DFT results

- CaIn2HfO6 (calcium indium hafnium oxide) in #146: DFT-r2SCAN elastic constant C15 6.7 GPa
- K2Sc2NpSe6 in C2/m: r²SCAN+rVV10 elastic constant C44 18.4 GPa, elastic constant C55 17.2 GPa, elastic constant C66 28.6 GPa, elastic constant C15 -6.5 GPa, elastic constant C25 8.0 GPa, elastic constant C35 0.4 GPa
- Ba5RhIn intermetallic in #15: DFT-r2SCAN (remark: elastically unstable) elastic constant C44 -0.1 GPa, elastic constant C55 7.0 GPa, elastic constant C66 8.3 GPa, elastic constant C15 0.8 GPa, elastic constant C25 3.3 GPa, elastic constant C35 -1.1 GPa
- BaMo(BO3)2 in #2: r²SCAN+U elastic constant C45 -2.6 GPa, elastic constant C46 -14.5 GPa, elastic constant C56 -20.2 GPa
- Al2(SeO4)3 in R-3: DFT-r2SCAN elastic constant C11 122 GPa, elastic constant C12 21.7 GPa, elastic constant C13 41.4 GPa, elastic constant C33 95.3 GPa, elastic constant C44 45.0 GPa, elastic constant C14 -2.9 GPa
- Be2SeS in #115: DFT-r2SCAN elastic constant C11 182 GPa, elastic constant C12 24.6 GPa, elastic constant C13 57.5 GPa, elastic constant C33 148 GPa, elastic constant C44 78.1 GPa, elastic constant C66 45.6 GPa
- BaCaSi2 (barium calcium silicide) in #38: DFT-r2SCAN elastic constant C11 94.9 GPa, elastic constant C12 22.5 GPa, elastic constant C13 20.0 GPa, elastic constant C22 85.6 GPa, elastic constant C23 28.9 GPa, elastic constant C33 44.7 GPa
- Ca2LaScSe4 (calcium lanthanum scandium selenide) in #10: r²SCAN+rVV10 elastic constant C11 118 GPa, elastic constant C12 33.8 GPa, elastic constant C13 47.6 GPa, elastic constant C22 116 GPa, elastic constant C23 47.2 GPa, elastic constant C33 102 GPa
- CuAlCOCl4 in P-1: r²SCAN+rVV10 elastic constant C45 0.2 GPa, elastic constant C46 0.7 GPa, elastic constant C56 -2.0 GPa
- LiNbO3-type PbZnO3: DFT-r2SCAN elastic constant C11 259 GPa, elastic constant C12 135 GPa, elastic constant C13 98.0 GPa, elastic constant C33 192 GPa, elastic constant C44 51.4 GPa, elastic constant C14 4.0 GPa
- Ni3TeO6 in #14: r²SCAN+U elastic constant C46 0.0 GPa
- La2SnSi2 (lanthanum tin silicide) in #65: DFT-r2SCAN (remark: elastically unstable) elastic constant C44 29.3 GPa, elastic constant C55 62.0 GPa, elastic constant C66 -1.6 GPa
- Ni(BF4)F in #15: r²SCAN+U elastic constant C46 -2.9 GPa
- SrInAs (strontium indium arsenide) in #62: r²SCAN+rVV10 elastic constant C44 28.7 GPa, elastic constant C55 25.4 GPa, elastic constant C66 24.5 GPa
- NbP4O12 in #15: DFT-r2SCAN elastic constant C11 126 GPa, elastic constant C12 6.9 GPa, elastic constant C13 16.9 GPa, elastic constant C22 75.2 GPa, elastic constant C23 18.8 GPa, elastic constant C33 36.3 GPa
- braggite PdPt3S4: DFT-r2SCAN elastic constant C16 -20.2 GPa
- Y3Zn4In2 in C2/m: DFT-r2SCAN elastic constant C46 -2.0 GPa
- Sr2Zn3Al in Cm: DFT-r2SCAN elastic constant C11 62.4 GPa, elastic constant C12 26.2 GPa, elastic constant C13 21.2 GPa, elastic constant C22 94.3 GPa, elastic constant C23 27.1 GPa, elastic constant C33 61.6 GPa
- Bi2Te3 (bismuth telluride) in #160: r²SCAN+rVV10 elastic constant C11 58.4 GPa, elastic constant C12 21.7 GPa, elastic constant C13 17.3 GPa, elastic constant C33 36.7 GPa, elastic constant C44 14.9 GPa, elastic constant C14 3.4 GPa
- Sc4Se5S in #12: DFT-r2SCAN elastic constant C44 30.1 GPa, elastic constant C55 24.4 GPa, elastic constant C66 35.3 GPa, elastic constant C15 -2.1 GPa, elastic constant C25 -3.4 GPa, elastic constant C35 -6.2 GPa
- La2Fe2B2C in #12: DFT-r2SCAN elastic constant C46 1.1 GPa
- brownmillerite-type Sr2In2O5: DFT-r2SCAN elastic constant C11 161 GPa, elastic constant C12 91.2 GPa, elastic constant C13 75.9 GPa, elastic constant C22 185 GPa, elastic constant C23 71.7 GPa, elastic constant C33 174 GPa
- Ba4SrF10 (barium strontium fluoride) in #87: DFT-r2SCAN elastic constant C16 -0.1 GPa
- CuInTiS4 (copper indium titanium sulfide) in #74: DFT-r2SCAN elastic constant C44 43.5 GPa, elastic constant C55 42.7 GPa, elastic constant C66 25.4 GPa
- MgAgAu2 intermetallic in #139: DFT-r2SCAN elastic constant C11 138 GPa, elastic constant C12 84.5 GPa, elastic constant C13 107 GPa, elastic constant C33 138 GPa, elastic constant C44 52.6 GPa, elastic constant C66 23.8 GPa
- Ca2PtGeSi2 in #69: DFT-r2SCAN elastic constant C44 33.7 GPa, elastic constant C55 63.5 GPa, elastic constant C66 33.3 GPa
- Hf6Fe16Si7 (hafnium iron silicide) in #225: DFT-r2SCAN elastic constant C11 252 GPa, elastic constant C12 113 GPa, elastic constant C44 69.2 GPa
- hexagonal Rb2MnF6: r²SCAN+U elastic constant C11 45.3 GPa, elastic constant C12 18.4 GPa, elastic constant C13 16.7 GPa, elastic constant C33 37.6 GPa, elastic constant C44 11.9 GPa
- C12H16K2N12O16Zn in #12: r²SCAN+rVV10 elastic constant C44 2.0 GPa, elastic constant C55 7.4 GPa, elastic constant C66 19.9 GPa, elastic constant C15 -3.6 GPa, elastic constant C25 0.3 GPa, elastic constant C35 0.6 GPa
- BaGa2AlGe in Imm2: DFT-r2SCAN elastic constant C11 78.7 GPa, elastic constant C12 43.5 GPa, elastic constant C13 44.8 GPa, elastic constant C22 79.6 GPa, elastic constant C23 35.8 GPa, elastic constant C33 78.2 GPa
- TaV2W2Si10 (tantalum vanadium tungsten silicide) in #139: DFT-r2SCAN elastic constant C11 341 GPa, elastic constant C12 143 GPa, elastic constant C13 100 GPa, elastic constant C33 497 GPa, elastic constant C44 220 GPa, elastic constant C66 209 GPa
- Y2Fe6Co6P7 in P-6: DFT-r2SCAN elastic constant C11 296 GPa, elastic constant C12 86.7 GPa, elastic constant C13 111 GPa, elastic constant C33 297 GPa, elastic constant C44 129 GPa